- Ba₂O₅Y₂ [#12], holes: r2SCAN with spin–orbit coupling thermopower S with 1e+18 carriers/cm³ at 600 K 702 μV K⁻¹, thermopower S with 1e+19 carriers/cm³ at 600 K 504 μV K⁻¹, thermopower S with 1e+20 carriers/cm³ at 600 K 308 μV K⁻¹, thermopower S with 1e+21 carriers/cm³ at 600 K 128 μV K⁻¹
- Ta3W on amorphous ZrO2: r2SCAN with HSE06 band edges (remark: a learned potential made the glass; doubtful) p-type barrier height 4.00 eV
- D03 Mg₃Tb: DFT-r2SCAN ε2^inter(0.5 eV) 4.9, ε2^inter(0.75 eV) 14, ε2^inter(1 eV) 38, ε2^inter(1.25 eV) 42, ε2^inter(1.5 eV) 24, ε2^inter(2 eV) 19
- O₉Ta₂V₄ [#158]: r2SCAN+U maximum atomic magnetic moment μ_max 2.11 Bohr magnetons, magnetisation μ0M 0.00 T, energy by which FM order is favored over the best competing order -152 meV per magnetic atom
- Y3Fe4GaO12 [I-42d]: r2SCAN+U valence band effective density of states Nv at 300 K 1.6e+20 cm⁻³, energy offset ΔE to the next same-spin valence band 0.00 eV, energy separation between the spin-up and spin-down valence-band maxima 0.07 eV
- Mn₃Ni₂O₂₄P₆W [#1]: r2SCAN+U energy above the convex hull 73 meV/atom, density 3.91 g/cm^3
- GeGaSbSe [P3m1]: r2SCAN+rVV10 heat of formation -0.3 eV atom⁻¹
- Ge₂NiPtTi₂ [#115]: DFT-PBEsol Debye temperature ΘD from the average sound velocity 391.9 K
- Cu₂CdSnS₄ (103) covered by Pd₇Se₄ (100): r2SCAN+rVV10 shortest interfacial contact distance 2.36 Å
- As₄HgIn₄Se [#160]: r2SCAN+rVV10 (remark: without LO-TO splitting) top zone-centre optical mode 227 1/cm
- glassy SiH (2.073 g/cc): r2SCAN+rVV10 (remark: a learned potential made the glass) harmonic heat capacity at 100 K 0.341 J/(g K), harmonic heat capacity at 150 K 0.528 J/(g K), harmonic heat capacity at 200 K 0.700 J/(g K), harmonic heat capacity at 250 K 0.844 J/(g K), harmonic heat capacity at 300 K 0.958 J/(g K), harmonic heat capacity at 400 K 1.12 J/(g K)
- BCrFe [#12]: DFT-r2SCAN worst-axis ρ0λ 21.9 ×10⁻¹⁶ Ω m²